DFT results

## ordered Mo<sub>0.25</sub>W<sub>0.75</sub> (No. 71), +1% isotropic strain within the (010) plane
EAM (force field) results
lowest Γ-point phonon frequency excluding acoustic modes (imaginary reported as negative): 130.6 cm-1

## MoPt2-type WPt<sub>2</sub>, under uniaxial strain of -2.25% in the [100] direction, other dimensions fixed
EAM (force field) results
lowest Γ-point phonon frequency excluding acoustic modes (imaginary reported as negative): 70.91 cm-1

## CsNaPdH<sub>2</sub> (No. 107), +0.75% isotropic strain within the (001) plane
r²SCAN results
lowest Γ-point phonon frequency excluding acoustic modes (imaginary reported as negative): -28.96 cm-1

## MgZrNi<sub>4</sub> (No. 216)
PBEsol results
lowest Γ-point phonon frequency excluding acoustic modes (imaginary reported as negative): 116.8 cm-1

## ZrTiRh (No. 129)
PET-OMat-S (machine-learned potential) results
lowest Γ-point phonon frequency excluding acoustic modes (imaginary reported as negative): 84.74 cm-1

## SSb2SeTe (P2_1/m), +1% biaxial strain in the (010) plane
MACE-MPA-0+D3(BJ) (machine-learned potential) results
lowest Γ-point phonon frequency excluding acoustic modes (imaginary reported as negative): 49.97 cm-1

## MgSeO4 (I-4)
r²SCAN results
lowest Γ-point phonon frequency excluding acoustic modes (imaginary reported as negative): 101.0 cm-1

## Ti3Pt (Pm-3n), -1% biaxial strain in the (111) plane
MEAM (force field) results
lowest Γ-point phonon frequency excluding acoustic modes (imaginary reported as negative): 105.9 cm-1